formula; symmetry; method; remark; result
chalcopyrite Ga0.5Al0.5N; -; r2SCAN; -; "elastic constant (C11) 296 GPa; elastic constant (C12) 157 GPa; elastic constant (C13) 157 GPa; elastic constant (C33) 297 GPa; elastic constant (C44) 177 GPa; elastic constant (C66) 176 GPa"
CaInBr3; Cmcm; r2SCAN+rVV10; -; "elastic constant (C44) 7.6 GPa; elastic constant (C55) 9.8 GPa; elastic constant (C66) 16.2 GPa"
Ca6GaSb2; P-62m, no. 189; r2SCAN+rVV10; -; "elastic constant (C11) 60.7 GPa; elastic constant (C12) 36.1 GPa; elastic constant (C13) 20.5 GPa; elastic constant (C33) 66.4 GPa; elastic constant (C44) 31.8 GPa"
TiMnFe; Imma, no. 74; r2SCAN; -; "elastic constant (C11) 193 GPa; elastic constant (C12) 48.2 GPa; elastic constant (C13) 78.2 GPa; elastic constant (C22) 290 GPa; elastic constant (C23) 83.6 GPa; elastic constant (C33) 244 GPa"
LiCo2O4; C2/c, no. 15; r2SCAN+U; -; "elastic constant (C11) 236 GPa; elastic constant (C12) 121 GPa; elastic constant (C13) 123 GPa; elastic constant (C22) 236 GPa; elastic constant (C23) 123 GPa; elastic constant (C33) 255 GPa"
ScPt5Ga; P4/mmm, no. 123; r2SCAN; -; "elastic constant (C11) 292 GPa; elastic constant (C12) 169 GPa; elastic constant (C13) 154 GPa; elastic constant (C33) 258 GPa; elastic constant (C44) 92.2 GPa; elastic constant (C66) 118 GPa"
K2PuCl5; Pnma, no. 62; r2SCAN+rVV10; -; "elastic constant (C11) 34.2 GPa; elastic constant (C12) 17.0 GPa; elastic constant (C13) 11.7 GPa; elastic constant (C22) 51.7 GPa; elastic constant (C23) 20.9 GPa; elastic constant (C33) 38.8 GPa"
Ag2CdSiSe3S; Cm, no. 8; r2SCAN+rVV10 and r2SCAN; -; "elastic constant (C44) 13.8 GPa; elastic constant (C55) 17.0 GPa; elastic constant (C66) 8.8 GPa; elastic constant (C15) 1.3 GPa; elastic constant (C25) 3.5 GPa; elastic constant (C35) 3.2 GPa"
MgZr2Zn6; P6/mmm, no. 191; r2SCAN; -; "elastic constant (C11) 192 GPa; elastic constant (C12) 52.1 GPa; elastic constant (C13) 62.3 GPa; elastic constant (C33) 138 GPa; elastic constant (C44) 64.2 GPa"
YS2; C2/m; r2SCAN; -; "elastic constant (C11) 161 GPa; elastic constant (C12) 60.0 GPa; elastic constant (C13) 50.1 GPa; elastic constant (C22) 89.4 GPa; elastic constant (C23) 61.1 GPa; elastic constant (C33) 105 GPa"
ScP2O7; P2_1, no. 4; r2SCAN; -; "elastic constant (C11) 111 GPa; elastic constant (C12) 55.0 GPa; elastic constant (C13) 43.3 GPa; elastic constant (C22) 87.9 GPa; elastic constant (C23) 51.9 GPa; elastic constant (C33) 64.9 GPa"
AgFeO2; C2/c, no. 15; r2SCAN+U; -; elastic constant (C46) -10.4 GPa
Ti4V3Cr5; Amm2; r2SCAN; -; "elastic constant (C44) 37.9 GPa; elastic constant (C55) 35.2 GPa; elastic constant (C66) 29.1 GPa"
MgSe2; Pnnm; r2SCAN; -; "elastic constant (C11) 120 GPa; elastic constant (C12) 33.7 GPa; elastic constant (C13) 27.1 GPa; elastic constant (C22) 101 GPa; elastic constant (C23) 33.7 GPa; elastic constant (C33) 78.6 GPa"
RuW2Te4; P1, no. 1; r2SCAN+rVV10; -; "elastic constant (C24) 3.2 GPa; elastic constant (C25) 1.1 GPa; elastic constant (C26) -8.7 GPa; elastic constant (C34) -5.6 GPa; elastic constant (C35) -1.5 GPa; elastic constant (C36) 2.0 GPa"
NiSn2F6; C2/c, no. 15; r2SCAN+U; elastically unstable; "elastic constant (C44) 3.7 GPa; elastic constant (C55) 6.1 GPa; elastic constant (C66) -26.8 GPa; elastic constant (C15) -0.9 GPa; elastic constant (C25) -0.1 GPa; elastic constant (C35) 1.4 GPa"
AgScHfS4; Imma, no. 74; r2SCAN; -; "elastic constant (C11) 126 GPa; elastic constant (C12) 47.0 GPa; elastic constant (C13) 62.3 GPa; elastic constant (C22) 110 GPa; elastic constant (C23) 66.7 GPa; elastic constant (C33) 99.3 GPa"
Ta2Nb3B6; Cmmm, no. 65; r2SCAN; -; "elastic constant (C11) 579 GPa; elastic constant (C12) 130 GPa; elastic constant (C13) 179 GPa; elastic constant (C22) 590 GPa; elastic constant (C23) 161 GPa; elastic constant (C33) 509 GPa"
Mg2HgTe3; Cc, no. 9; r2SCAN+rVV10; -; "elastic constant (C11) 60.6 GPa; elastic constant (C12) 30.7 GPa; elastic constant (C13) 27.4 GPa; elastic constant (C22) 60.7 GPa; elastic constant (C23) 27.5 GPa; elastic constant (C33) 65.3 GPa"
Ge2AsTe3; Immm; r2SCAN+rVV10; -; "elastic constant (C11) 91.8 GPa; elastic constant (C12) 16.2 GPa; elastic constant (C13) 72.7 GPa; elastic constant (C22) 146 GPa; elastic constant (C23) 11.8 GPa; elastic constant (C33) 98.4 GPa"
Mg5TiPd6; Cmmm, no. 65; r2SCAN; -; "elastic constant (C44) 60.1 GPa; elastic constant (C55) 58.6 GPa; elastic constant (C66) 9.2 GPa"
ScHfCoRu; P4mm, no. 99; r2SCAN; -; "elastic constant (C11) 302 GPa; elastic constant (C12) 79.0 GPa; elastic constant (C13) 72.7 GPa; elastic constant (C33) 283 GPa; elastic constant (C44) 69.3 GPa; elastic constant (C66) 73.5 GPa"
BaBi2; P2_1/m, no. 11; r2SCAN+rVV10; -; elastic constant (C46) 3.1 GPa
SrAu2F8; I422, no. 97; r2SCAN; -; "elastic constant (C11) 40.5 GPa; elastic constant (C12) 25.8 GPa; elastic constant (C13) 26.3 GPa; elastic constant (C33) 55.5 GPa; elastic constant (C44) 15.7 GPa; elastic constant (C66) 16.8 GPa"